Computed values

r2SCAN predicts that orthorhombic Ga2Hf5O2Zr (Amm2) has a volume of the unit cell of 326.8 Å³ and a number of formula units Z of 2.
r2SCANh gives tetragonal O48Rh8SbSr16Ta7 (I4/m) a volume of the conventional unit cell of 1987 Å³ and a number of atoms in the cell of 160.
PBEsol gives tetragonal Ag3AlSn4Sr2 (P-4m2) a volume of the conventional unit cell (Z = 1) of 245.7 Å³ and a volume per atom of 24.57 Å³.
r2SCAN+rVV10 gives BiScSnO5 (Pnma) a unit cell volume (32 atoms) of 431.0 Å³ and a volume per atom of 13.47 Å³.
r2SCAN+D3 predicts that α-caesium chloride (Pm-3m) has a unit-cell volume (2 atoms) of 69.26 Å³.
EAM (force field) gives PdNi4Cu4 (I4/mmm) a volume of the unit cell of 211.6 Å³, a number of atoms in the cell of 18 and a volume per atom of 11.75 Å³.
PBE gives orthorhombic aluminium antimonide (AlSb) (Cmcm) a unit cell volume of 197.0 Å³, a number of atoms in the cell of 8 and a volume per atom of 24.63 Å³.
MACE-MPA-0 (machine-learned potential) gives Cs2SrSe2O8 (R-3m) a volume of the unit cell (hexagonal axes, 39 atoms) of 741.7 Å³.
PBE predicts that rhombohedral Au7Rb4Sn2 (R-3m) has a unit-cell volume (hexagonal axes) of 1238 Å³ and a number of atoms in the cell of 39.
r2SCAN gives orthorhombic Ge2Te2Zr5 (Cmce) a cell volume V of 771.5 Å³ and a number of atoms in the cell of 36.
SevenNet-l3i5 (machine-learned potential) gives rhombohedral Co3GaTi2 (R-3m) a unit-cell volume (hexagonal axes, 18 atoms) of 231.9 Å³.
r2SCAN predicts that monoclinic AgMoO6Sr2 (C2/m) has a unit cell volume (Z = 2) of 269.9 Å³.